Simulation summary

According to r²SCAN+rVV10, K2ZnSbH (space group P21/m) has an electron density of states mass of 2.9 m_e, an effective density of conduction states at 300 K of 1.2e+20 per cm³, a distance to the next conduction band of 0.00 eV, a hole mass of 0.97 m_e, a hole density of states mass of 8.0 m_e and an effective density of valence states at 300 K of 5.7e+20 per cm³. At the r²SCAN level, Na₂Yb₂B₂TeO₁₀ (space group P2₁/c) shows an electron density of states mass of 24 m_e, an effective density of conduction states at 300 K of 2.9e+21 per cm³, a distance to the next conduction band of its spin of 0.00 eV, a hole density of states mass of 24 m_e, an effective density of valence states at 300 K of 2.9e+21 per cm³ and a distance to the next valence band of its spin of 0.00 eV. According to r²SCAN, KTbO₂ (space group R3̄m) has an electron density of states mass of 1.5 m_e, an effective density of conduction states at 300 K of 4.6e+19 per cm³, a distance to the next conduction band of 2.48 eV, a hole mass of 2.1 m_e, a hole density of states mass of 4.2 m_e and an effective density of valence states at 300 K of 2.2e+20 per cm³. According to r²SCAN, Dy3Au3Sb4 (space group I-43d) has an electron density of states mass of 0.46 m_e, an effective density of conduction states at 300 K of 7.9e+18 per cm³, a distance to the next conduction band of 0.00 eV, a hole mass of 1.1 m_e, a hole density of states mass of 5.0 m_e and an effective density of valence states at 300 K of 2.8e+20 per cm³.